DFT results

Q: What does r²SCAN+rVV10 give for ZrP₂S₆ (space group R3, rhombohedral)?
A: The calculated minimum vertical gap between the valence and conduction bands is 2.17 eV.

Task: estimate the DFT-r2SCAN result for V₂CoRu (space group P4/mmm, tetragonal).
Answer: magnetic moment per atom 0.68 μB/atom

Q: What does r²SCAN shifted to the HSE06 gap give for SrRhTeO₆ (space group P3̄1c, trigonal)?
A: The refractive index in the long-wavelength limit is 2.14, the optical dielectric constant is 4.58, the RI at 589 nm is 2.38, the Δn(λ → ∞) is 0.297, the refractive-index anisotropy at 589 nm is 1.386 and the optical absorption edge at 1 μm⁻¹ (direct transitions only) is 1.89 eV.

Task: estimate the r²SCAN+U+rVV10 result for Mg₃Cr₈SbF₄₈ (space group P1̄, triclinic).
Answer: calculated bandgap energy 0.00 eV